According to r²SCAN, PdTe3Se2 in P-3m1 (wavelength: 633, thickness: 10) has a mean absorption cross section per unit volume of a small sphere in water at wavelengths from 400 to 700 nm of 9.7 μm² per μm³, a mean absorption cross section per unit volume of a small sphere in water at wavelengths from 700 to 1350 nm of 2.0 μm² per μm³ and an average interband ε2 from 800 to 2500 nm of 85.8.
According to r²SCAN, niobium diarsenide in C2/m has a mean absorption cross section per unit volume of a small sphere in water at wavelengths from 400 to 700 nm of 6.8 μm² per μm³.
According to r²SCAN, In₃₇ZnCdRh₅ in P4 (wavelength: 633, thickness: 10) has a mean absorption cross section per unit volume of a small sphere in water at wavelengths from 400 to 700 nm of 11.1 μm² per μm³, a mean absorption cross section per unit volume of a small sphere in water at wavelengths from 700 to 1350 nm of 2.9 μm² per μm³ and an average interband ε2 from 800 to 2500 nm of 68.1.
At the r²SCAN level, Pd2AsTe3Se3 in R3 (wavelength: 633, thickness: 10) shows a mean absorption cross section per unit volume of a small sphere in water at wavelengths from 400 to 700 nm of 10.9 μm² per μm³, a mean absorption cross section per unit volume of a small sphere in water at wavelengths from 700 to 1350 nm of 2.2 μm² per μm³ and an average interband ε2 from 800 to 2500 nm of 79.6.
According to PBEsol, Sn₃GaAu₄Sb in R3m (wavelength: 633, thickness: 10) has a mean absorption cross section per unit volume of a small sphere in water at wavelengths from 400 to 700 nm of 10.3 μm² per μm³, a mean absorption cross section per unit volume of a small sphere in water at wavelengths from 700 to 1350 nm of 2.2 μm² per μm³ and an average interband ε2 from 800 to 2500 nm of 72.2.
According to PBEsol, Al₂Pd₂Ca in I4/mmm (wavelength: 633, thickness: 10) has a mean absorption cross section per unit volume of a small sphere in water at wavelengths from 400 to 700 nm of 35.1 μm² per μm³, a mean absorption cross section per unit volume of a small sphere in water at wavelengths from 700 to 1350 nm of 2.2 μm² per μm³ and an average interband ε2 from 800 to 2500 nm of 46.9.
According to r²SCAN, WNi4P16 in C2/c (wavelength: 633, thickness: 10) has a mean absorption cross section per unit volume of a small sphere in water at wavelengths from 400 to 700 nm of 9.1 μm² per μm³, a mean absorption cross section per unit volume of a small sphere in water at wavelengths from 700 to 1350 nm of 5.4 μm² per μm³ and an average interband ε2 from 800 to 2500 nm of 27.2.
At the PBEsol level, Sn₄IrTi in P4/nbm (wavelength: 633, thickness: 10) shows a mean absorption cross section per unit volume of a small sphere in water at wavelengths from 400 to 700 nm of 8.6 μm² per μm³, a mean absorption cross section per unit volume of a small sphere in water at wavelengths from 700 to 1350 nm of 5.2 μm² per μm³ and an average interband ε2 from 800 to 2500 nm of 38.5.